First-principles data

monoclinic Rb2Ni(SO4)2·6H2O in P2_1/c, No. 14 by r2SCAN+U -> heat capacity Cv at 50 K 105 J/(mol K), heat capacity Cv at 100 K 202 J/(mol K), heat capacity Cv at 200 K 322 J/(mol K), heat capacity Cv at 298 K 409 J/(mol K), heat capacity Cv at 600 K 558 J/(mol K), heat capacity Cv at 1000 K 639 J/(mol K)
tetragonal AgAlSe2 in P4_2/m, No. 84 by r2SCAN+rVV10 -> heat capacity Cv at 50 K 41.2 J/(mol K), heat capacity Cv at 100 K 64.0 J/(mol K), heat capacity Cv at 200 K 85.2 J/(mol K), heat capacity Cv at 298 K 92.4 J/(mol K), heat capacity Cv at 600 K 97.6 J/(mol K), heat capacity Cv at 1000 K 99.2 J/(mol K)